Ba₂NF (R3̄m), p-type transport | HSE06 with spin–orbit coupling | highest power factor over relaxation time (300 K) 23 ×10¹⁰ W/(m K² s) | highest power factor over relaxation time (600 K) 28 ×10¹⁰ W/(m K² s) | highest power factor over relaxation time (900 K) 30 ×10¹⁰ W/(m K² s)
Cu5Au2Zn5 (C2/m) | r2SCAN meta-GGA | formation energy -0.1 eV/atom
NbScH₄ (P4/mmm) | r2SCAN meta-GGA | plasma frequency 2.74 eV | rms Fermi velocity 2.83 ×10⁵ m/s | resistivity times mean free path 22.0 ×10⁻¹⁶ Ω m² | lowest plasma frequency 2.07 eV | highest plasma frequency 3.03 eV | resistivity times mean free path along best axis 18.8 ×10⁻¹⁶ Ω m²
RhGdNaH₆ (F4̄3m) | r2SCAN meta-GGA | formation energy -0.5 eV/atom
Nb₃BrCl₇ (Cm) | r2SCAN+rVV10 | hole mass (along b) 2.4 m_e | hole mass (at 2° from the normal to the bc plane) 2.6 m_e | hole mass (at 2° from c) 4.0 m_e
NiSc₃ (Pnma) | r2SCAN meta-GGA | states at the Fermi level per eV per atom of its element (Sc 3d) 1.02 | states at the Fermi level per eV per atom of its element (Ni 3d) 0.33
rutile SnO2 (P42/mnm), Al on Sn's site next to F on O's site | PBE0 | transition level above valence band (+1/0) 0.76 eV
Sn₃SiO₅ (C2) | r2SCAN+rVV10 | formation energy -2.0 eV/atom
Ca₂TeBr₂ (R3m), gap: G0W0, wavelength: 193, period: 100, width: 30, height: 150 | Meep, on r2SCAN with the gap of G₀W₀@r2SCAN | wire-grid extinction ratio at 193 nm 22.9 dB | wire-grid transmittance at 193 nm 31 %
Pb3ZrTi2O9 (Cm), N on O's site, site 4b at 0.2 0.25 -0.03 | r2SCAN with HSE06 band edges | unpaired electrons (charge +3) 0.00 | unpaired electrons (charge +2) 1 | unpaired electrons (charge -1) 0.00
CrCuBaTe₃ (Cmcm) | r2SCAN+rVV10 | electrons per atom (filled shells, Ba 5p) 6.0 | band centre from the Fermi level (filled shells, Ba 5p) -13.72 eV | electrons per atom (filled shells, Cu 3d) 9.8 | band centre from the Fermi level (filled shells, Cu 3d) -2.48 eV | electrons per atom (filled shells, Cr 3d) 4.8 | band centre from the Fermi level (filled shells, Cr 3d) -2.27 eV
Ba5In4Bi5 (P4nc) | r2SCAN+rVV10 | density 7.13 g/cm³ | energy above competing phases 9 meV/atom | cohesive energy 3.30 eV/atom | states at Fermi level 0.61 per eV per atom
Ce₈C₄O₃ (C2/m) | r2SCAN meta-GGA | nearest neighbours (Ce–C) 2.51 Å | nearest neighbours (Ce–O) 2.56 Å
ScNaRb₂Sb₂ (Ibam) | r2SCAN+rVV10 | theoretical least direct gap 1.32 eV | theoretical band gap with spin-orbit coupling 1.25 eV
alpha-HgS | PBEsol+D3 | lowest optical phonon at the zone centre (negative if imaginary) 44.05 cm⁻¹
RuTe₂ (Pa3̄), point defect V_{Ru} | r2SCAN with HSE06 band edges (remark: further charges may be stable) | emission width at 300 K (hole capture at charge +1) 0.19 eV